{"compound": "Sc4Co2CuGa", "space_group": "#166", "method": "r2SCAN meta-GGA", "field gradient Vzz (Co) [×10²¹ V/m²]": -0.16, "field gradient's asymmetry (Co)": 0.00, "quadrupole coupling size (Co) [MHz]": 1.68, "highest NQR line (Co) [MHz]": 0.359, "field gradient Vzz (Cu) [×10²¹ V/m²]": 0.18, "field gradient's asymmetry (Cu)": 0.00}